Computed values

## V4Ag2SrO12 (P4/nbm, No. 125), temperature: 300 K
DFT (r2SCAN) results
third-order force as a percentage of the second-order force for classical thermal displacements: 15
percentage contribution of four-phonon processes to the scattering of heat-carrying phonons: 16
wave-like tunneling share of κL in percent: 34

## InAgSiSe4 (I-4, No. 82), temperature: 600 K
r2SCAN+rVV10 results
third-order force as a percentage of the second-order force for classical thermal displacements: 27
percentage contribution of four-phonon processes to the scattering of heat-carrying phonons: 33
wave-like tunneling share of κL in percent: 18

## alpha-W2La2O9, temperature: 600 K
DFT (r2SCAN) results
third-order force as a percentage of the second-order force for classical thermal displacements: 20
percentage contribution of four-phonon processes to the scattering of heat-carrying phonons: 17
wave-like tunneling share of κL in percent: 52

## RhVAs (Pnma, No. 62), temperature: 600 K
DFT (r2SCAN) results
third-order force as a percentage of the second-order force for classical thermal displacements: 25
percentage contribution of four-phonon processes to the scattering of heat-carrying phonons: 7
wave-like tunneling share of κL in percent: 5

## Ti2BaO5 (C2, No. 5), temperature: 300 K
DFT (r2SCAN) results
third-order force as a percentage of the second-order force for classical thermal displacements: 15
percentage contribution of four-phonon processes to the scattering of heat-carrying phonons: 10
wave-like tunneling share of κL in percent: 25

## TbAsSe (Pnma, No. 62), temperature: 300 K
DFT (r2SCAN) results
third-order force as a percentage of the second-order force for classical thermal displacements: 17
percentage contribution of four-phonon processes to the scattering of heat-carrying phonons: 8
wave-like tunneling share of κL in percent: 2

## CdCu2GeTe3Se (Cm, No. 8), temperature: 300 K
r2SCAN+rVV10 results
third-order force as a percentage of the second-order force for classical thermal displacements: 22
percentage contribution of four-phonon processes to the scattering of heat-carrying phonons: 15
wave-like tunneling share of κL in percent: 2

## Bi2CaSe4 (R-3m, No. 166), temperature: 600 K
r2SCAN+rVV10 results
third-order force as a percentage of the second-order force for classical thermal displacements: 29
percentage contribution of four-phonon processes to the scattering of heat-carrying phonons: 14
wave-like tunneling share of κL in percent: 15

## guanajuatite (Bi2Se3), temperature: 300 K
r2SCAN+rVV10 results
third-order force as a percentage of the second-order force for classical thermal displacements: 20
percentage contribution of four-phonon processes to the scattering of heat-carrying phonons: 8
wave-like tunneling share of κL in percent: 18

## Ba3AlB3O9 (R-3, No. 148), temperature: 300 K
DFT (r2SCAN) results
third-order force as a percentage of the second-order force for classical thermal displacements: 13
percentage contribution of four-phonon processes to the scattering of heat-carrying phonons: 5
wave-like tunneling share of κL in percent: 10

## NiRuSe4 (P21/c), at 600 K
DFT (r2SCAN) results
third-order force as a percentage of the second-order force for classical thermal displacements: 18
percentage contribution of four-phonon processes to the scattering of heat-carrying phonons: 13
wave-like tunneling share of κL in percent: 4

## GaCoCuO4 (Imma, No. 74), temperature: 600 K
r2SCAN+U results
third-order force as a percentage of the second-order force for classical thermal displacements: 23
percentage contribution of four-phonon processes to the scattering of heat-carrying phonons: 7
wave-like tunneling share of κL in percent: 4

## Lu2GeO5 (P21/c), at 600 K
DFT (r2SCAN) results
third-order force as a percentage of the second-order force for classical thermal displacements: 21
percentage contribution of four-phonon processes to the scattering of heat-carrying phonons: 16
wave-like tunneling share of κL in percent: 32

## PdF4 (Fdd2), at 600 K
DFT (r2SCAN) results
third-order force as a percentage of the second-order force for classical thermal displacements: 24
percentage contribution of four-phonon processes to the scattering of heat-carrying phonons: 25
wave-like tunneling share of κL in percent: 17

## CrAuS4 (P2/m, No. 10), temperature: 300 K
DFT (r2SCAN) results
third-order force as a percentage of the second-order force for classical thermal displacements: 16
percentage contribution of four-phonon processes to the scattering of heat-carrying phonons: 5
wave-like tunneling share of κL in percent: 0.00

## Al2Ca3P4 (C2/c, No. 15), temperature: 300 K
DFT (r2SCAN) results
third-order force as a percentage of the second-order force for classical thermal displacements: 17
percentage contribution of four-phonon processes to the scattering of heat-carrying phonons: 16
wave-like tunneling share of κL in percent: 13